Simulation summary

formula; symmetry; case; theory; median heat-carrier MFP [nm]; median speed of heat-carrying phonons [km s⁻¹]; median heat-carrier lifetime [ps]
K2NiF4-type Ca2SiO4; -; 300 K; DFT-r2SCAN; 36; 4.8; 6.8
Gd2CF2; P-3m1, No. 164; 300 K; DFT-r2SCAN; 22; 2.6; 8.8
AgCuAl2Te4; I-4, No. 82; 300 K; r2SCAN+rVV10; 120; 1.8; 61
Cs2SnAs2O6; P-3m1, No. 164; 300 K; DFT-r2SCAN; 8.0; 2.2; 3.2
spinel MgRh2O4; -; 300 K; DFT-r2SCAN; 210; 3.4; 53
In2Se3; Cc; at 600 K; r2SCAN+rVV10; 24; 1.6; 13
ZnGa2Se2S2; C2, No. 5; 300 K; DFT-r2SCAN; 140; 2.4; 51
AgAlTe2; I-42d; at 300 K; r2SCAN+rVV10; 48; 1.6; 26
YMn3(BO3)4; R3, No. 146; 300 K; r2SCAN+U; 20; 3.4; 5.5
K2Pd3Se4; Fddd, No. 70; 300 K; r2SCAN+rVV10; 11; 1.4; 7.5
AlB2-type YSi2; -; 300 K; DFT-r2SCAN; 5.1; 3.1; 1.2
CuSnSbS4; Imma, No. 74; 300 K; DFT-r2SCAN; 44; 2.1; 17
Ag2MnCr2S6; C2/m, No. 12; 300 K; DFT-r2SCAN; 17; 2.9; 5.8
CaNiPd3O8; R-3m, No. 166; 600 K; r2SCAN+U; 31; 3.7; 7.4
FeGe; C2/m, No. 12; 600 K; DFT-r2SCAN; 4.6; 2.4; 2.1
Na2AuSb; Cmcm, No. 63; 300 K; r2SCAN+rVV10; 15; 1.4; 11
CaMgSe2; R-3m, No. 166; 300 K; DFT-r2SCAN; 14; 2.5; 6.5
ZnFeAlO4; Imma, No. 74; 600 K; r2SCAN+U; 53; 4.1; 11
LaGaOS2; Pbcm, No. 57; 600 K; DFT-r2SCAN; 6.2; 2.5; 2.8
Ba3LaBiS6; R-3c, No. 167; 600 K; r2SCAN+rVV10; 10; 2.1; 4.5
BaGe2As2; P42mc, No. 105; 300 K; r2SCAN+rVV10; 59; 2.2; 24
MgCd4S5; I-4, No. 82; 300 K; r2SCAN+rVV10; 190; 2.2; 80
AgSbTeO6; P-31c, No. 163; 300 K; DFT-r2SCAN; 7.9; 2.2; 3.3
AgAlSiTe4; I-4, No. 82; 300 K; r2SCAN+rVV10; 78; 1.7; 39
SrVSi2O6; C2/c, No. 15; 300 K; r2SCAN+U; 24; 3.3; 7.1
Dy3GaO6; Cmc21, No. 36; 600 K; DFT-r2SCAN; 29; 2.6; 9.6
Ag3TaTe4; P-43m, No. 215; 600 K; r2SCAN+rVV10; 41; 1.1; 33
CaSiN2; Pbca; at 300 K; DFT-r2SCAN; 31; 4.4; 6.2
Rb3Cu2Cl7; Ccce, No. 68; 300 K; r2SCAN+rVV10; 10; 1.8; 4.7
KGdGeS4; P21, No. 4; 600 K; r2SCAN+rVV10; 8.1; 2.1; 3.6
perovskite NdScO3; -; 300 K; DFT-r2SCAN; 71; 3.2; 19
BaMgBiF; P4/nmm, No. 129; 600 K; r2SCAN+rVV10; 11; 1.7; 6.7